1. Sc(BH4)3 [Fm-3c]: r2SCAN mean Bader charge (Sc) 2.00 e, mean Bader charge (B) 1.81 e, mean Bader charge (H) -0.62 e
2. ordered ScClI<sub>1.5</sub>Br<sub>0.5</sub> [No. 1]: r²SCAN+D3(BJ) (remark: without LO-TO splitting) highest zone-center phonon 311 cm-1
3. VGe2 [I4/mmm]: rev-vdW-DF2 volume 14.6 Å³/atom
4. Sr2HfGeO6 [P4/mmm], (001) surface, ending in SrO over GeO2 and, on the other side, ending in HfO2 over SrO: r2SCAN mean surface energy 1.17 J/m², filled surface states above valence top 0.61 eV, mean tensile surface stress averaged over directions 1.7 N/m
5. BaPtAl<sub>2</sub> [No. 166]: PBEsol volume 24.2 Å³/atom
6. TaIn [No. 198]: HSE06 density of states within about 0.2 eV of the Fermi level 0.651 states/eV per atom
7. Li<sub>3</sub>CaCuN<sub>2</sub> [No. 74]: r2SCAN formation energy -0.54 eV/atom
8. Li<sub>2</sub>YCu<sub>2</sub>Te<sub>4</sub> [No. 164], gap: HSE06, wavelength: 248, period: 100, width: 30, height: 150: r²SCAN, with independent particles film's refractive index n at 248 nm 2.81, film's extinction coefficient k at 248 nm 2.07